Computed values

Ba5Mg4Au4 (space group #87) was studied in DFT-r2SCAN, where its hyperbolic window width equals 0.00 eV and its mean ε2 over 800–2500 nm (interband only, no Drude term) equals 38.